r2SCAN with HSE06 band edges gives an interstitial Li atom (Li$_{i}$) in m-hafnium dioxide (at the allowed chemical potentials that minimize its formation energy) (remark: further charges may be stable) a formation energy with Fermi level at valence band top (charge +1) of -3.25 eV.

r2SCAN with HSE06 band edges gives an interstitial Cu atom (Cu$_{i}$) in alpha-triphosphorus pentanitride [#15] (reservoirs: phases into which the host would decompose) a formation energy with Fermi level at valence band top (charge +2) of 0.16 eV, a formation energy with Fermi level at valence band top (charge +1) of 0.39 eV, a formation energy with Fermi level at valence band top (charge 0) of 4.09 eV and a formation energy with Fermi level at valence band top (charge -1) of 6.14 eV.

DFT (r2SCAN) gives ScCr$_2$Zn [#5] a density of 5.16 g/cm³, an energy above competing phases of 240 meV/atom, a cohesive energy of 3.08 eV/atom and a states at Fermi level of 0.39 per eV per atom.

HISS gives Lu$_2$Ge$_2$O$_7$ (lutetium pyrogermanate) [#12] a lowest optical phonon at the zone centre (negative if imaginary) of 84.56 cm⁻¹.

r2SCAN+rVV10 with HSE06 band edges gives Te vacancy in Bi2GeTe4 [R-3m] (site 6c at 0 0 0.13, in the growth that favours it most) (remark: further charges may be stable) a formation energy with Fermi level in mid gap of 1.50 eV.

DFT (r2SCAN) predicts that BaSnTeO$_6$ [#163] (temp. 600 K) has a lattice thermal conductivity within one 100 nm grain (a) of 3.3 W/(m K), a lattice thermal conductivity within one 100 nm grain (b) of 3.3 W/(m K) and a lattice thermal conductivity within one 100 nm grain (c) of 1.5 W/(m K).

GW (G0W0@r2SCAN) predicts that CuAl2AsSe2 [I-4m2] has a quasiparticle weight at valence top of 0.73 and a quasiparticle weight at conduction bottom of 0.80.

r2SCAN+rVV10 with HSE06 band edges predicts that a Se-on-Hg antisite (SeHg) in MgHg$_3$Se$_4$ [#215] (at the allowed chemical potentials that minimize its formation energy) has a formation energy with Fermi level at valence band top (charge +2) of 0.83 eV, a formation energy with Fermi level at valence band top (charge +1) of 1.12 eV, a formation energy with Fermi level at valence band top (charge 0) of 1.48 eV, a formation energy with Fermi level at valence band top (charge -1) of 2.56 eV and a formation energy with Fermi level at valence band top (charge -2) of 3.60 eV.

DFT (r2SCAN) predicts that BaPd$_4$O$_8$ [#166] has a gap slope with pressure of -20.0 meV/GPa, a calculated gap slope with log volume of 1.52 eV, a calculated least direct gap slope with log volume of 1.46 eV, a log moment slope with log volume of 0.12 and a hydrostatic bulk modulus of 76.1 GPa.

r2SCAN+rVV10 gives C$_{12}$H$_8$N$_2$NaO$_8$P [#2] an elastic constant (C44) of 6.1 GPa, an elastic constant (C55) of 4.4 GPa, an elastic constant (C66) of 4.8 GPa, an elastic constant (C14) of 1.8 GPa, an elastic constant (C15) of -0.3 GPa and an elastic constant (C16) of -1.0 GPa.

BEEF-vdW gives Sr$_2$SnSiGe [#6] a volume of 28.5 Å³ per atom.

DFT (r2SCAN) gives LiSr$_2$ScSi$_2$ [#72] an energy of formation of -0.57 eV per atom.

DFT (r2SCAN) predicts that CuMg2V2O8 [P21/c] has an electron mass (along b) of 2.6 m_e, an electron mass (at 26° from c) of 5.2 m_e and an electron mass (at 26° from the normal to the bc plane) of 24 m_e.

r2SCAN+rVV10 predicts that Fm-3m Co2FeAl(110) on Pm-3m ScPt(110) has a work of separation of 3.36 J/m², a shortest distance across of 2.59 Å and a contact potential of 1.14 eV.

r2SCAN+rVV10 gives InBi$_9$Sb$_2$ [#164] a shear modulus of 17 GPa and a Young's modulus of 46 GPa.

DFT (r2SCAN) predicts that Ba$_2$DyBiO$_6$ [#225] has a mean electron mass of 0.44 electron masses.